## orthorhombic Sb2Se3
r²SCAN+D4 results
unit-cell volume (20 atoms): 561.6 Å³
volume per atom: 28.08 Å³

## Ruddlesden–Popper Cs2PbBr4
r²SCAN+rVV10 results
unit-cell volume: 613.5 Å³
number of formula units Z: 2
volume per atom: 43.82 Å³

## triclinic Hf1 Mn7 Na32 O32 (No. 1)
r²SCANh results
unit-cell volume: 963.4 Å³
number of formula units Z: 1

## monoclinic Cr1 Rh2 Te4 (No. 12)
DFT (PBE) results
unit-cell volume: 322.8 Å³
number of atoms in the cell: 14

## cubic Ba1 O4 Se1 (No. 216)
DFT (PBEsol) results
unit-cell volume (Z = 4): 430.3 Å³

## rhombohedral As2 Ca1 Th1 (No. 166)
hybrid DFT (HSE06) results
unit-cell volume (hexagonal axes, 12 atoms): 329.0 Å³

## tetragonal La2 N1 (No. 123)
TM results
unit-cell volume: 71.51 Å³
number of formula units Z: 1
volume per atom: 23.84 Å³

## monoclinic Hg2 Mn4 P6 Sr3 (No. 12)
r²SCAN+rVV10 results
unit-cell volume: 653.7 Å³
number of atoms in the cell: 30

## orthorhombic Co3 Fe2 Ga2 Rh1 (No. 69)
hybrid DFT (HSE06) results
unit-cell volume (Z = 4): 404.1 Å³

## SrLa2Cu6 (P6/mmm)
PET-OMAD-S (machine-learned potential) results
remark: doubtful: it relaxed to a cell whose proportions differ from the given one's by over 8%
unit-cell volume (Z = 1): 179.2 Å³

## rhombohedral Mn1 O24 P6 Ti3 V2 (No. 146)
r²SCAN+U results
unit-cell volume (hexagonal axes): 1327 Å³
number of atoms in the cell: 108
volume per atom: 12.29 Å³

## tetragonal Ir2 Ni1 Pt1 (No. 119)
DFT (PBEsol) results
unit-cell volume (8 atoms): 107.4 Å³
volume per atom: 13.43 Å³

## triclinic Co5 Na2 O14 Si4 (No. 2)
PBE+U results
unit-cell volume (25 atoms): 304.0 Å³

## KCa23Zr3TaO32 (Cm)
r²SCAN0 results
unit-cell volume (120 atoms): 1726 Å³

## Li3Nb2BiO9 (P-3m1)
optB88-vdW results
unit-cell volume (15 atoms): 198.7 Å³

## YIn3N4 (P2/m)
DFT (r2SCAN) results
unit-cell volume (16 atoms): 247.0 Å³